r2SCAN run on HfRh2Al5 (I4/mmm, #139) finished: elastic constant (C11) = 234 GPa, elastic constant (C12) = 81.6 GPa, elastic constant (C13) = 96.7 GPa, elastic constant (C33) = 213 GPa, elastic constant (C44) = 98.7 GPa, elastic constant (C66) = 115 GPa
r2SCAN+rVV10 run on MnHfSe4 (P2/m, #10) finished: states at the Fermi level = 0.042 per eV per atom
r2SCAN shifted to the HSE06 gap with spin–orbit coupling run on Tl2SrCaBr6 (R3) finished: refractive index at long wavelengths = 1.89, electronic permittivity = 3.56, refractive index at 589 nm = 1.94, birefringence at long wavelengths = 0.040, birefringence at 589 nm = 0.046, Abbe number = 22
r2SCAN run on Mg2Ir2Ga3 (C2/m, #12), -1.2% biaxial strain in the (001) plane finished: volume = 16.7 Å³/atom
r2SCAN run on CsB9H14 (cesium tetradecahydrononaborate) (P-1, #2) finished: elastic constant (C45) = -0.6 GPa, elastic constant (C46) = -0.8 GPa, elastic constant (C56) = -0.7 GPa
r2SCAN+rVV10 run on amorphous 86.6HfO2·10.3TiO2·3.1Ta2O5 (remark: a learned potential made the glass) finished: density = 8.769 g/cm³, Young's modulus = 136.090 GPa, mean coordination of the cations = 6.258, mean bond length = 2.082 Å, formation energy = -3.640 eV/atom
r2SCAN run on Mg5Pd4Au (P4/mmm, #123) finished: unscreened plasma energy of free electrons = 6.67 eV, least unscreened plasma energy over polarisations = 6.46 eV, lowest plasmon = 14.02 eV, plasmonic quality −ε1/ε2 at 633 nm = 1.6, sunlight absorbed by an opaque piece = 21 %, daylight through a 10 nm film = 40 %
r2SCAN run on HfFe2Pd9 (P4/mmm, #123) finished: states at the Fermi level per eV per atom of its element (Hf 5d) = 0.29, states at the Fermi level per eV per atom of its element (Fe 3d) = 0.31, states at the Fermi level per eV per atom of its element (Pd 4d) = 0.30
r2SCAN run on Sr2Pt2O7 (Fd-3m, #227) finished: reflectance (450 nm) = 33 %, reflectance (550 nm) = 21 %, reflectance (633 nm) = 18 %, reflectance (650 nm) = 18 %
r2SCAN run on PdPt2Sn4 (R-3m) finished: superconducting gap = 0.028 meV, London penetration depth = 38 nm, coherence length = 5500 nm, Sommerfeld coefficient with phonon enhancement = 7.1 mJ/(K² mol of formula units), states of both spins at Fermi level = 0.31 per eV per atom, plasma energy = 6.2 eV
r2SCAN run on Ir2Al3 (P-3m1, #164) finished: energy of formation = -0.85 eV/atom
r2SCAN+rVV10 run on CdC2O2N2H6I2 (P-1) finished: quadrupole coupling size (O) = 6.96 MHz, highest NQR line (O) = 1.91 MHz, field gradient Vzz (N) = -5.51 ×10²¹ V/m², field gradient's asymmetry (N) = 0.25, quadrupole coupling size (N) = 2.72 MHz, highest NQR line (N) = 2.22 MHz